Simulation summary

2H-tungsten(IV) selenide in P63/mmc by MS2 → lattice parameter a 3.279 Å, c-axis length 13.979 Å [observed: a = 3.3 Å]
RhTaZr2 in P4/mmm by r2SCAN meta-GGA → Ta quadrupolar coupling magnitude 2009 MHz, highest nuclear quadrupole resonance frequency of tantalum 430 MHz, electric field gradient Vzz at Rh -5.83 ×10²¹ V/m², rhodium electric field gradient (EFG) asymmetry parameter 0.00
VFeRuAl in F-43m by r2SCAN meta-GGA → elastic stiffness C11 446 GPa, elastic stiffness C12 145 GPa, elastic stiffness C44 140 GPa
As2NiY in P4/nmm by r2SCAN meta-GGA → ⟨q_Bader⟩(Y) 1.74 e, ⟨q_Bader⟩(Ni) -0.08 e, ⟨q_Bader⟩(As) -0.83 e